Simulation summary

TiAlCa₂Si₂O₉F in P1, No. 1 by r²SCAN (remark: signs depend on the cell's orientation) => piezoelectric charge constant (d31) 0.1 pC/N, piezoelectric charge constant (d32) 0.3 pC/N, piezoelectric charge constant (d33) -1.3 pC/N, piezoelectric charge constant (d34) -0.3 pC/N, piezoelectric charge constant (d35) 1.4 pC/N, piezoelectric charge constant (d36) -0.9 pC/N
RuBiO₄ in Pc, No. 7 by r²SCAN and PBEsol+U (remark: signs depend on the cell's orientation) => piezoelectric charge constant (d11) 19.9 pC/N, piezoelectric charge constant (d12) -5.8 pC/N, piezoelectric charge constant (d13) -6.3 pC/N, piezoelectric charge constant (d15) 13.2 pC/N, piezoelectric charge constant (d24) 23.1 pC/N, piezoelectric charge constant (d26) 91.5 pC/N
TeSe₂ in C2, No. 5 by r²SCAN+rVV10 and r²SCAN (remark: signs depend on the cell's orientation) => piezoelectric charge constant (d34) -0.6 pC/N, piezoelectric charge constant (d36) 17.1 pC/N
SnMnBaF₆ in P3, No. 143 by r²SCAN+U and HSE06 (remark: signs depend on the cell's orientation) => piezoelectric charge constant (d11) 22.3 pC/N, piezoelectric charge constant (d14) -0.9 pC/N, piezoelectric charge constant (d15) -14.8 pC/N, piezoelectric charge constant (d22) 1.9 pC/N, piezoelectric charge constant (d31) -0.1 pC/N, piezoelectric charge constant (d33) -9.6 pC/N
silver tungsten sulfide (Ag₂WS₄) in P4̄2m, No. 111 by r²SCAN+rVV10 and r²SCAN (remark: signs depend on the cell's orientation) => piezoelectric charge constant (d14) 7.4 pC/N, piezoelectric charge constant (d36) 5.7 pC/N
RuFeHfSi in F4̄3m, No. 216 by r²SCAN (remark: signs depend on the cell's orientation) => piezoelectric charge constant (d14) 2.6 pC/N
GaCo₄CuS₈ in F4̄3m, No. 216 by r²SCAN (remark: signs depend on the cell's orientation) => piezoelectric charge constant (d14) 1.1 pC/N
Zn₂GeTe₄ in I4̄2m, No. 121 by r²SCAN+rVV10 and r²SCAN (remark: signs depend on the cell's orientation) => piezoelectric charge constant (d14) -1.6 pC/N, piezoelectric charge constant (d36) -2.3 pC/N